| Formula | Symmetry | Functional | Result |
|---|---|---|---|
| delafossite silver aluminum oxide | R-3m, no. 166 | G0W0 from r2SCAN (with r2SCAN's spin-orbit coupling added) | computed direct QP gap (G₀W₀+SOC) 4.14 eV; computed ΔE_g (direct minus fundamental, SOC-corrected G0W0) 1.18 eV |
| C2MoTa2Ti | P3m1, no. 156 | PBEsol | cell volume per atom 13.0 A^3/atom |